| crystal | space group | method | result |
|---|---|---|---|
| YSc5C4 | C2/m | HISS | volume of the unit cell (20 atoms) 352.2 Å³ |
| monoclinic Cu11O6 | P2_1/c, No. 14 | r2SCAN meta-GGA | cell volume V 368.2 Å³; number of atoms in the cell 34; volume per atom 10.83 Å³ |
| tetragonal Mo3V5 | P4/mmm, No. 123 | HSEsol+SOC | cell volume V 107.9 Å³; number of atoms in the cell 8 |
| Hf | Fm-3m | PET-OMat-S (machine-learned potential) | cell volume V 89.58 Å³; number of atoms in the cell 4; volume per atom 22.40 Å³ |
| tetragonal In2HgTe4 | I-42m, No. 121 | PBE0 | cell volume 501.8 Å³; number of formula units Z 2 |
| trigonal TiSi5C6 | P31m, No. 157 | DFT (PBE) | unit cell volume (Z = 1) 131.1 Å³ |
| cubic PtMg | P2_13, No. 198 | PET-OMat-S (machine-learned potential) | cell volume V (Z = 4) 131.7 Å³ |
| LiScTe2 | Pnnm | r2SCAN meta-GGA | conventional cell volume 205.5 Å³; number of formula units Z 2; volume per atom 25.69 Å³ |
| tetragonal Ga2BaSe4 | P4/nbm, No. 125 | r2SCAN+rVV10 | unit cell volume (Z = 2) 398.6 Å³ |
| BaNiP | P21/c | r2SCAN meta-GGA | conventional cell volume 269.8 Å³; number of atoms in the cell 12 |
| antipovite (Cu5O10P2) | - | r2SCAN meta-GGA | unit cell volume (Z = 1) 193.8 Å³ |
| Sc2Te2Se | Cc | r2SCAN meta-GGA | unit cell volume 567.7 Å³; number of formula units Z 4 |
| orthorhombic InKCl4 | Pnna, No. 52 | r2SCAN meta-GGA | unit cell volume (Z = 4) 746.2 Å³; volume per atom 31.09 Å³ |
| cubic tantalum monoarsenide (TaAs) | Fm-3m, No. 225 | r2SCAN meta-GGA | conventional cell volume (Z = 4) 144.4 Å³ |
| monoclinic W2Ho2C3 | C2/m, No. 12 | r2SCAN meta-GGA | volume of the unit cell (Z = 2) 203.4 Å³ |
| orthorhombic MoW2Si6 | C222, No. 21 | DFT (PBEsol) | unit cell volume (18 atoms) 239.0 Å³ |